Computed values

Cs3Fe2S4 in Pnma by r2SCAN+rVV10 -> lattice vibrational entropy at 50 K 66.6 J/(mol K), lattice vibrational entropy at 100 K 149.4 J/(mol K), lattice vibrational entropy at 200 K 270.0 J/(mol K), lattice vibrational entropy at 298 K 351.0 J/(mol K), lattice vibrational entropy at 600 K 502.2 J/(mol K), lattice vibrational entropy at 1000 K 616.5 J/(mol K)
SnP2N4 in Cmm2 by r²SCAN -> lattice vibrational entropy at 50 K 6.3 J/(mol K), lattice vibrational entropy at 100 K 24.5 J/(mol K), lattice vibrational entropy at 200 K 62.3 J/(mol K), lattice vibrational entropy at 298 K 98.0 J/(mol K), lattice vibrational entropy at 600 K 186.2 J/(mol K), lattice vibrational entropy at 1000 K 266.0 J/(mol K)
HoLiO₂ in P2₁/c, No. 14 by r²SCAN -> lattice vibrational entropy at 50 K 5.2 J/(mol K), lattice vibrational entropy at 100 K 19.6 J/(mol K), lattice vibrational entropy at 200 K 52.0 J/(mol K), lattice vibrational entropy at 298 K 80.0 J/(mol K), lattice vibrational entropy at 600 K 141.2 J/(mol K), lattice vibrational entropy at 1000 K 190.0 J/(mol K)
MnCs₂O₄ in Pnma, No. 62 by r2SCAN+U -> lattice vibrational entropy at 50 K 45.5 J/(mol K), lattice vibrational entropy at 100 K 101.5 J/(mol K), lattice vibrational entropy at 200 K 178.5 J/(mol K), lattice vibrational entropy at 298 K 231.7 J/(mol K), lattice vibrational entropy at 600 K 338.1 J/(mol K), lattice vibrational entropy at 1000 K 422.8 J/(mol K)
PdK₂CsF₅ in P4/mbm, No. 127 by r²SCAN -> lattice vibrational entropy at 50 K 41.4 J/(mol K), lattice vibrational entropy at 100 K 115.2 J/(mol K), lattice vibrational entropy at 200 K 228.6 J/(mol K), lattice vibrational entropy at 298 K 306.9 J/(mol K), lattice vibrational entropy at 600 K 455.4 J/(mol K), lattice vibrational entropy at 1000 K 567.9 J/(mol K)
AgCoCr4Se8 in F-43m by r²SCAN -> lattice vibrational entropy at 50 K 48 J/(mol K), lattice vibrational entropy at 100 K 155 J/(mol K), lattice vibrational entropy at 200 K 342 J/(mol K), lattice vibrational entropy at 298 K 468 J/(mol K), lattice vibrational entropy at 600 K 704 J/(mol K), lattice vibrational entropy at 1000 K 881 J/(mol K)
monoclinic W₂HoKO₈ by r²SCAN -> lattice vibrational entropy at 50 K 20 J/(mol K), lattice vibrational entropy at 100 K 72 J/(mol K), lattice vibrational entropy at 200 K 173 J/(mol K), lattice vibrational entropy at 298 K 254 J/(mol K), lattice vibrational entropy at 600 K 431 J/(mol K), lattice vibrational entropy at 1000 K 576 J/(mol K)
NbKS₂ in P6₃/mmc, No. 194 by r²SCAN -> lattice vibrational entropy at 50 K 6.0 J/(mol K), lattice vibrational entropy at 100 K 27.2 J/(mol K), lattice vibrational entropy at 200 K 70.8 J/(mol K), lattice vibrational entropy at 298 K 104.4 J/(mol K), lattice vibrational entropy at 600 K 170.0 J/(mol K), lattice vibrational entropy at 1000 K 220.0 J/(mol K)
HgZn(SeCN)4 in I-4 by r²SCAN -> lattice vibrational entropy at 50 K 91 J/(mol K), lattice vibrational entropy at 100 K 189 J/(mol K), lattice vibrational entropy at 200 K 333 J/(mol K), lattice vibrational entropy at 298 K 437 J/(mol K), lattice vibrational entropy at 600 K 640 J/(mol K), lattice vibrational entropy at 1000 K 802 J/(mol K)
double perovskite MoLa₂LiO₆ by r2SCAN+U -> lattice vibrational entropy at 50 K 18 J/(mol K), lattice vibrational entropy at 100 K 60 J/(mol K), lattice vibrational entropy at 200 K 149 J/(mol K), lattice vibrational entropy at 298 K 222 J/(mol K), lattice vibrational entropy at 600 K 377 J/(mol K), lattice vibrational entropy at 1000 K 500 J/(mol K)
CuS₂O₇ in P-1, No. 2 by r²SCAN -> lattice vibrational entropy at 50 K 18 J/(mol K), lattice vibrational entropy at 100 K 53 J/(mol K), lattice vibrational entropy at 200 K 120 J/(mol K), lattice vibrational entropy at 298 K 177 J/(mol K), lattice vibrational entropy at 600 K 307 J/(mol K), lattice vibrational entropy at 1000 K 422 J/(mol K)
ZrCuTlS₃ in Cmcm, No. 63 by r²SCAN -> lattice vibrational entropy at 50 K 40.2 J/(mol K), lattice vibrational entropy at 100 K 88.8 J/(mol K), lattice vibrational entropy at 200 K 166.2 J/(mol K), lattice vibrational entropy at 298 K 219.6 J/(mol K), lattice vibrational entropy at 600 K 320.4 J/(mol K), lattice vibrational entropy at 1000 K 395.4 J/(mol K)
Ba3Co(CN)3 in P63/m by r²SCAN -> lattice vibrational entropy at 50 K 36 J/(mol K), lattice vibrational entropy at 100 K 97 J/(mol K), lattice vibrational entropy at 200 K 192 J/(mol K), lattice vibrational entropy at 298 K 261 J/(mol K), lattice vibrational entropy at 600 K 404 J/(mol K), lattice vibrational entropy at 1000 K 521 J/(mol K)
V₂Ca₂O₇ in C2/m, No. 12 by r²SCAN -> lattice vibrational entropy at 50 K 16 J/(mol K), lattice vibrational entropy at 100 K 58 J/(mol K), lattice vibrational entropy at 200 K 148 J/(mol K), lattice vibrational entropy at 298 K 223 J/(mol K), lattice vibrational entropy at 600 K 384 J/(mol K), lattice vibrational entropy at 1000 K 515 J/(mol K); vs experimental value: V2Ca2O7 (P-1): standard entropy 52.7 cal/(mol K) (298 K)
CrSrP₂O₇ in P2₁/c, No. 14 by r2SCAN+U -> lattice vibrational entropy at 50 K 13 J/(mol K), lattice vibrational entropy at 100 K 51 J/(mol K), lattice vibrational entropy at 200 K 128 J/(mol K), lattice vibrational entropy at 298 K 192 J/(mol K), lattice vibrational entropy at 600 K 341 J/(mol K), lattice vibrational entropy at 1000 K 469 J/(mol K)
Cs₂NiFeC₆N₆ in Fm-3m, No. 225 by r²SCAN -> lattice vibrational entropy at 50 K 59 J/(mol K), lattice vibrational entropy at 100 K 134 J/(mol K), lattice vibrational entropy at 200 K 264 J/(mol K), lattice vibrational entropy at 298 K 368 J/(mol K), lattice vibrational entropy at 600 K 587 J/(mol K), lattice vibrational entropy at 1000 K 766 J/(mol K)
Cs3MnI5 in I4/mcm by r2SCAN+U+rVV10 -> lattice vibrational entropy at 50 K 158.4 J/(mol K), lattice vibrational entropy at 100 K 288.0 J/(mol K), lattice vibrational entropy at 200 K 434.7 J/(mol K), lattice vibrational entropy at 298 K 522.0 J/(mol K), lattice vibrational entropy at 600 K 678.6 J/(mol K), lattice vibrational entropy at 1000 K 792.9 J/(mol K)
SnCoF₆ in R-3, No. 148 by r2SCAN+U -> lattice vibrational entropy at 50 K 16.0 J/(mol K), lattice vibrational entropy at 100 K 55.2 J/(mol K), lattice vibrational entropy at 200 K 133.6 J/(mol K), lattice vibrational entropy at 298 K 195.2 J/(mol K), lattice vibrational entropy at 600 K 320.8 J/(mol K), lattice vibrational entropy at 1000 K 419.2 J/(mol K)
Bi2CrO6 in Aea2 by r²SCAN -> lattice vibrational entropy at 50 K 34.2 J/(mol K), lattice vibrational entropy at 100 K 84.6 J/(mol K), lattice vibrational entropy at 200 K 170.1 J/(mol K), lattice vibrational entropy at 298 K 235.8 J/(mol K), lattice vibrational entropy at 600 K 371.7 J/(mol K), lattice vibrational entropy at 1000 K 481.5 J/(mol K)
2H-GaCuO₂ by r²SCAN -> lattice vibrational entropy at 50 K 6.0 J/(mol K), lattice vibrational entropy at 100 K 22.0 J/(mol K), lattice vibrational entropy at 200 K 54.0 J/(mol K), lattice vibrational entropy at 298 K 81.6 J/(mol K), lattice vibrational entropy at 600 K 141.6 J/(mol K), lattice vibrational entropy at 1000 K 190.4 J/(mol K); vs experimental value: GaCuO2 (R-3m): standard entropy 83.3 J/(mol K) (298 K)
Ni₂LaSi in R-3m, No. 166 by r²SCAN -> lattice vibrational entropy at 50 K 14.0 J/(mol K), lattice vibrational entropy at 100 K 44.8 J/(mol K), lattice vibrational entropy at 200 K 95.6 J/(mol K), lattice vibrational entropy at 298 K 131.2 J/(mol K), lattice vibrational entropy at 600 K 198.0 J/(mol K), lattice vibrational entropy at 1000 K 248.4 J/(mol K)
CaIn2O4 in Cmcm by r²SCAN -> lattice vibrational entropy at 50 K 8.4 J/(mol K), lattice vibrational entropy at 100 K 35.0 J/(mol K), lattice vibrational entropy at 200 K 95.9 J/(mol K), lattice vibrational entropy at 298 K 148.4 J/(mol K), lattice vibrational entropy at 600 K 256.9 J/(mol K), lattice vibrational entropy at 1000 K 343.0 J/(mol K)
rock-salt RbH in Fm-3m by r2SCAN+rVV10 -> lattice vibrational entropy at 50 K 14.4 J/(mol K), lattice vibrational entropy at 100 K 29.4 J/(mol K), lattice vibrational entropy at 200 K 48.2 J/(mol K), lattice vibrational entropy at 298 K 62.2 J/(mol K), lattice vibrational entropy at 600 K 92.0 J/(mol K), lattice vibrational entropy at 1000 K 116.2 J/(mol K)
AuSe₂O₅ in C2/c, No. 15 by r2SCAN+rVV10 -> lattice vibrational entropy at 50 K 26.4 J/(mol K), lattice vibrational entropy at 100 K 66.4 J/(mol K), lattice vibrational entropy at 200 K 137.6 J/(mol K), lattice vibrational entropy at 298 K 193.6 J/(mol K), lattice vibrational entropy at 600 K 314.4 J/(mol K), lattice vibrational entropy at 1000 K 412.0 J/(mol K)